1. SrAu2Sn2 (space group P4/nmm), (001) surface, ending in half a plane of Au over Sn: r²SCAN outer atoms move out from slab middle (Au) -0.63 Å
2. pyrite-type manganese ditelluride (2 1 0) surface (space group Pa-3, No. 205), outermost layer half a plane of Mn, subsurface Te: r²SCAN+rVV10 outer atoms move out from slab middle (Mn) -1.83 Å
3. tetragonal CeCu2Ge2 (0 0 1) surface (space group I4/mmm, No. 139), outermost layer half a plane of Ce, subsurface Ge: r²SCAN outer atoms move out from slab middle (Ce) -0.40 Å
4. FeSi-type RuSi (space group P213), (110) surface, ending in Si over RuSi: r²SCAN outer atoms move out from slab middle (Si) -0.10 Å
5. Fe5Si3 (space group Im-3m), (211) surface, ending in half a plane of Fe2Si2 over Fe3Si: r²SCAN outer atoms move out from slab middle (Fe) -0.01 Å, outer atoms move out from slab middle (Si) 0.10 Å
6. Ba2NiF6 (space group I4/mmm), (103) surface, ending in half a plane of F over F and F: r²SCAN+U outer atoms move out from slab middle (F) -0.38 Å
7. PtCu4 (space group I4/m), (110) surface, ending in Cu over Cu and Pt: r²SCAN outer atoms move out from slab middle (Cu) -0.16 Å
8. tetragonal Sr3Hg2 (3 1 0) surface (space group P4/mbm, No. 127), outermost layer Hg, subsurface Sr: r²SCAN outer atoms move out from slab middle (Hg) -0.32 Å
9. orthorhombic LaIr2Si (1 0 0) surface (space group Cmcm, No. 63), outermost layer LaIr2Si, subsurface LaIr2Si: r²SCAN outer atoms move out from slab middle (La) -0.07 Å, outer atoms move out from slab middle (Si) 0.10 Å
10. Ni2VSn (space group C2/m), (100) surface, ending in half a plane of Sn over Ni: r²SCAN outer atoms move out from slab middle (Sn) -0.16 Å
11. orthorhombic TmNiC2 (1 0 0) surface (space group Amm2, No. 38), outermost layer half a plane of Tm, subsurface NiC2: r²SCAN outer atoms move out from slab middle (Tm) -0.23 Å
12. orthorhombic CoNi2 (0 1 1) surface (space group Immm, No. 71), outermost layer half a plane of Co, subsurface Ni: r²SCAN outer atoms move out from slab middle (Co) -0.16 Å
13. tetragonal PrPd2Si2 (1 0 3) surface (space group I4/mmm, No. 139), outermost layer Pd, subsurface Si: r²SCAN outer atoms move out from slab middle (Pd) -0.28 Å
14. InAlBi2 (space group I-42d), (110) surface, ending in Bi over InAl: r²SCAN+rVV10 outer atoms move out from slab middle (Bi) 0.32 Å
15. monoclinic Cr2Te4O11 (1 0 0) surface (space group P2_1/c, No. 14), outermost layer O, subsurface Te, O and O: r²SCAN+U outer atoms move out from slab middle (O) 0.07 Å
16. ZnAlON (space group Pca21), (100) surface, ending in ZnAlON over ZnAlON: r²SCAN outer atoms move out from slab middle (O) -0.08 Å, outer atoms move out from slab middle (Zn) -0.27 Å, outer atoms move out from slab middle (Al) -0.29 Å, outer atoms move out from slab middle (N) 0.00 Å